Calculated properties

Al₆As₆InP [Imm2]; GFN1-xTB (tight binding); unit cell volume: 622.6 Å³; number of atoms in the cell: 28; volume per atom: 22.23 Å³
yttrium indium nitride YInN₂ [R3̄m]; PET-OMat-S (machine-learned potential); unit cell volume (hexagonal axes): 166.0 Å³; number of formula units Z: 3
As₅Ga₇PSb [R3m]; PET-OMAD-S (machine-learned potential); unit cell volume (hexagonal axes, Z = 3): 969.9 Å³
Chevrel-phase Mo₆Se₈Tl; vdW-DF-cx; unit cell volume (hexagonal axes, 45 atoms): 980.2 Å³
LaHg2Zn [Fm-3m]; PET-MAD-S 1.6 (machine-learned potential); unit cell volume (Z = 4): 375.6 Å³; volume per atom: 23.47 Å³
B2 LaMg [Pm3̄m]; LDA; unit cell volume (2 atoms): 57.49 Å³
Li3CeBi2 [P-3m1]; PET-OMat-S (machine-learned potential); unit cell volume (6 atoms): 145.2 Å³
NaLuPd6O8 [Pm-3]; LAK; unit cell volume: 199.2 Å³; number of formula units Z: 1; volume per atom: 12.45 Å³
beryllium vanadium oxide BeV₂O₄ [P2₁/c]; r2SCAN+U; unit cell volume (28 atoms): 263.8 Å³
ordered Mg₀.₅Hg₀.₂₅Zn₀.₂₅Se [I4̄2m]; PBEsol; unit cell volume (16 atoms): 411.6 Å³
platinum nickel germanide PtNiGe₂ [Pmc2₁]; r2SCAN+rVV10; unit cell volume: 117.5 Å³; number of formula units Z: 2
Ag2InGaSe4 [I-4]; r2SCAN+rVV10; unit cell volume: 417.0 Å³; number of formula units Z: 2
bismuth niobium oxide BiNbO₄ [Cmc2₁]; LDA; unit cell volume (24 atoms): 315.6 Å³
Ca2GeP2 [P21/c]; r²SCAN; unit cell volume: 454.6 Å³; number of atoms in the cell: 20
barium gallium selenide Ba₂GaSe₄ [P2₁/c]; revPBE; unit cell volume (Z = 8): 1847 Å³; volume per atom: 32.98 Å³
GeO₃Sn [P3̄1c]; HSE06+D3; unit cell volume (Z = 4): 284.0 Å³